Simulation summary

rhombohedral LiLuC<sub>2</sub>O<sub>6</sub> [R-3, No. 148], temperature: 300 / Boltzmann equation in PET-MAD, on a structure that the potential relaxed and DFT didn't / mean ratio of phonon linewidth to phonon frequency at room temperature from the Boltzmann equation with MLIP force constants: 8.7 %
orthorhombic CsZnVO<sub>4</sub> [Pna2<sub>1</sub>, No. 33], temperature: 300 / Boltzmann equation in PET-MAD, on a structure that the potential relaxed and DFT didn't / mean ratio of phonon linewidth to phonon frequency at room temperature from the Boltzmann equation with MLIP force constants: 14.7 %